PdCs2Cl4 (P4/mmm) by r2SCAN => cell volume V 263.8 Å³, number of atoms in the cell 7
CuAuSrSi2 (I-4m2) by MS0 => unit cell volume (10 atoms) 183.2 Å³